Calculated properties

α-MoMnO4 / r2SCAN+U with the gap of HSE06, with independent particles / extinction coefficient k of the film at 365 nm 0.00 / film RI at 365 nm 2.37